Within rVV10, an ultrathin sheet of monoclinic ScClI2 (C2/m, No. 12) (2 layers) is found to have a cleavage energy of 0.22 J m-2. An ultrathin sheet of monoclinic HfZrS2Se2 (P21/m, No. 11) (1 layer) was studied in rVV10, where its cleavage energy equals 0.36 J m-2. Within rVV10, an ultrathin sheet of monoclinic In7GaSe8 (Cm, No. 8) (2 layers) is found to have a cleavage energy of 0.35 J m-2. An ultrathin sheet of rhombohedral ZrSHCl (R3m, No. 160) (1 layer) was studied in rev-vdW-DF2, where its cleavage energy equals 0.33 J m-2. An ultrathin sheet of monoclinic PdCo2Ta4Se12 (C2/m, No. 12) (1 layer) was studied in r2SCAN+D3(BJ), where its cleavage energy equals 0.43 J m-2. Within HSE06+D3, an ultrathin sheet of trigonal AlSCl (P3m1, No. 156) (2 layers) is found to have a cleavage energy of 0.25 J m-2. Within rVV10, an ultrathin sheet of monoclinic TiVSn2S8 (P2/m, No. 10) (2 layers) is found to have a cleavage energy of 0.32 J m-2. Within r2SCAN+rVV10, a sheet of La2GeI2 (P-3m1) (3 layers) is found to have a cleavage energy of 0.20 J m-2. An ultrathin sheet of hexagonal MnS2 (P63mc, No. 186) (4 layers) was studied in r2SCAN+rVV10, where its cleavage energy equals 0.34 J m-2. Within r2SCAN+rVV10+SOC, an ultrathin sheet of monoclinic HfTaS2Se2 (C2/m, No. 12) (4 layers) is found to have a cleavage energy of 0.39 J m-2. Within rVV10, a sheet of LiH2N (C2/c) (3 layers) is found to have a cleavage energy of 0.25 J m-2. An ultrathin sheet of monoclinic RhTeBr (C2/m, No. 12) (2 layers) was studied in r2SCAN+D3(BJ)-ATM, where its cleavage energy equals 0.27 J m-2. An ultrathin sheet of rhombohedral Nb2W2O11 (R-3m, No. 166) (2 layers) was studied in PET-OMat-S+D3(BJ) (machine-learned potential), where its cleavage energy equals 0.42 J m-2.